Mg4TiTa3N8 (space group R-3m) / r²SCAN / spectral width of the hyperbolic regime: 0.71 eV / mean imaginary dielectric constant ε₂ due to interband transitions at wavelengths of 800 to 2500 nm: 0.67
blue gold (AuIn₂), (110) biaxial strain, ε = +3% / HISS+SOC / calculated Eg: 0.00 eV [measured: unstrained AuIn2 (Fm-3m): band gap 0 eV (a metal, no gap)]
Tm(OH)2Cl (space group P21/m) / r2SCAN+rVV10 (remark: without LO-TO splitting) / maximum zone-center phonon frequency (no LO-TO splitting): 3690 cm^-1
triclinic Sr₇GaTi₆Ir₂O₂₄ (space group P1, #1) / r²SCAN / net magnetic moment μ: 0.00 μ_B/atom
rhombohedral Ru₂Rh₄Pd (space group R3̄m, #166) / r²SCAN / ruthenium electric field gradient (Vzz): 1.55 ×10²¹ V/m² / EFG asymmetry parameter η at the Ru site: 0.00 / magnitude of e²qQ/h at the Ru site: 17.2 MHz / highest NQR transition frequency for Ru: 5.17 MHz / palladium electric field gradient (Vzz): 2.63 ×10²¹ V/m² / EFG asymmetry parameter η at the Pd site: 0.00
trigonal Nb₂WSi₃C₆ (space group P3m1, #156), v_Si⁰ (site 1 of 3), supercell size: 48 atoms / HSE06 / average DOS within approximately ±0.4 eV of the Fermi level: 0.236 states/eV per atom
hexagonal ZrTiGe (space group P6̄2m, #189) / r²SCAN / bare plasma frequency ωpl: 2.60 eV / root mean square (RMS) electron velocity on the Fermi surface: 2.93 ×10⁵ m/s / electrical resistivity times electron MFP: 22.6 ×10⁻¹⁶ Ω m² / minimum plasma energy ħω_p: 1.73 eV / maximum Drude plasma frequency: 3.77 eV / best-axis ρλ: 10.5 ×10⁻¹⁶ Ω m²
rhombohedral PbCdIn₂I₆ (space group R3, #146) / r2SCAN+rVV10 / calculated Eg^dir: 1.78 eV / calculated energy gap including spin-orbit interaction: 1.46 eV
cubic Y₂MnS₄ (space group Fd3̄m, #227) / r²SCAN / highest lattice vibrational frequency: 341 cm^-1 / frequency of the highest longitudinal optical (LO) mode at the Γ point: 339 cm^-1 / centroid of the phonon DOS: 194 cm^-1 / Debye temperature from the first moment of the phonon density of states: 373 K / widest phononic band gap: 6 cm^-1 / zero-point energy correction: 36.1 meV atom⁻¹
monoclinic KLiNpBr₅ (space group C2/c, #15) / r2SCAN+rVV10 shifted to the HSE06 gap / direct optical absorption onset E_onset at 1 μm⁻¹: 3.84 eV / calculated optical absorption onset relative to Eg: 0.24 eV / direct optical absorption onset E_onset at 10 μm⁻¹: 5.03 eV / optical absorption coefficient for vertical transitions at a wavelength of 589 nm: 0.00 per μm / maximum theoretical PV efficiency for a 0.5-micrometer-thick absorber (direct absorption only): 0.3 %
Be2GeS4 (space group I-42m), temperature: 300 / r²SCAN / highest principal lattice thermal conductivity (LTC) at 300 K from an r2SCAN phonon BTE calculation: 30.77 W/m·K / direction-averaged phonon thermal conductivity of the isotopically pure crystal at 300 K from the Boltzmann transport equation with r2SCAN: 26.54 W/m·K / four-phonon contribution to the total scattering rate of heat-carrying phonons at 300 K (BTE, r2SCAN): 3.2 % / phonon MFP at 50% of cumulative κL at 300 K from the Boltzmann transport equation with r2SCAN: 139.6 nm / κ_lat along the a axis at 300 K from the phonon Boltzmann equation in r2SCAN: 21.73 W/m·K / κ_lat,b (300 K, BTE, r2SCAN): 21.73 W/m·K
monoclinic Ag₆Cl₅F (space group C2/m, #12) / r²SCAN / energy separation ΔE to the next valence band: 0.04 eV
orthorhombic Ca₃Rh₃Zn₈ (space group Immm, #71) / r²SCAN / maximum ρλ over the transport axes: 42.7 ×10⁻¹⁶ Ω m²
monoclinic GaAl(PO₄)₂ (space group C2, #5) / r²SCAN / formation energy per atom: -2.58 eV/atom
monoclinic Ag₄GaAl₈ (space group Pm, #6) / r²SCAN / C66: 28.8 GPa / C35: 10.0 GPa
orthorhombic LaCoAl₄ (space group Pmma, #51) / HSE06 + spin-orbit coupling / S (undoped, 300 K): -11 μV K⁻¹ / S (undoped, 600 K): -14 μV K⁻¹ / S (undoped, 900 K): -12 μV K⁻¹
La2Au3Sb (space group Pmm2) / HSE06 / calculated energy gap including spin-orbit interaction: 0.00 eV
NaMg2AlS4 (space group I-42m), (100) surface, 9.0 Å film / HISS / CBM depth below vacuum: 3.58 eV
monoclinic Pb₇Bi₄Se₁₃ (space group C2/m, #12) / HSE06, corrected for spin-orbit coupling / calculated Eg: 0.42 eV [measured: band gap 0.29 eV (monoclinic)]
orthorhombic SrCu₂O₃ (space group Pmmn, #59), under an applied pressure of 10 GPa / HSE06 / calculated Eg: 0.00 eV
(101̄0)-oriented hexagonal ScMnSi surface (space group P6̄2m, #189), top layer Sc, then Si and Mn / r²SCAN / average surface energy: 1.83 J/m^2 / mean surface stress (fxx + fyy)/2 (tension positive): 0.6 N/m
C13H9FO3 (space group P-1) / r2SCAN+rVV10 shifted to the HSE06 gap / refractive index (589 nm, 49° from c): 1.63 / principal refractive index at 589 nm (28° from b): 1.82 / refractive index at 589 nm in a direction 48° from the a axis: 2.06
monoclinic W₃CrO₁₂ (space group Cm, #8), (001) biaxial strain, ε = +3% / LDA / calculated Eg: 1.38 eV
orthorhombic ZrTaNb₁₄ (space group Cmmm, #65) / r²SCAN / mean Bader charge on zirconium atoms: 0.86 e / mean Bader charge on tantalum atoms: -0.29 e / mean Bader charge on niobium atoms: -0.04 e